{"compound": "Fe4Al", "space_group": "I4/m, tetragonal", "method": "r2SCAN", "remark": "elastically unstable", "elastic stiffness C16 [GPa]": -87.8}
{"compound": "Ca2YSbO6", "space_group": "R3, rhombohedral", "method": "r2SCAN", "elastic stiffness C15 [GPa]": -9.6}
{"compound": "Sc2RuSi2", "space_group": "C2/m", "method": "r2SCAN", "elastic stiffness C46 [GPa]": -0.7}
{"compound": "Pu2F5", "space_group": "C2/c, monoclinic", "method": "r2SCAN", "elastic stiffness C46 [GPa]": 11.8}
{"compound": "BaCuFeF7", "space_group": "Cc, monoclinic", "method": "r²SCAN+U", "elastic stiffness C44 [GPa]": 36.8, "elastic stiffness C55 [GPa]": 32.4, "elastic stiffness C66 [GPa]": 25.0, "elastic stiffness C15 [GPa]": 3.0, "elastic stiffness C25 [GPa]": -0.7, "elastic stiffness C35 [GPa]": 8.2}
{"compound": "Bi2MoSbO8", "space_group": "Cmmm, orthorhombic", "method": "r²SCAN+U", "elastic stiffness C44 [GPa]": 26.5, "elastic stiffness C55 [GPa]": 113, "elastic stiffness C66 [GPa]": 17.8}
{"compound": "ordered CuTe0.5S0.5", "space_group": "P-4m2, tetragonal", "method": "r2SCAN", "elastic stiffness C11 [GPa]": 106, "elastic stiffness C12 [GPa]": 51.9, "elastic stiffness C13 [GPa]": 67.3, "elastic stiffness C33 [GPa]": 103, "elastic stiffness C44 [GPa]": 26.0, "elastic stiffness C66 [GPa]": 9.6}
{"compound": "L21 CeAu2In", "method": "r2SCAN", "elastic stiffness C11 [GPa]": 112, "elastic stiffness C12 [GPa]": 72.1, "elastic stiffness C44 [GPa]": 15.5}